Computed values

Task: estimate the r2SCAN result for MoZnMg2O6 (space group R3, No. 146).
Answer: largest linear electro-optic coefficient 20.7 pm/V, (n³r)_max 157 pm/V and largest electro-optic n³r normalised to the permittivity along the field 9.06 pm/V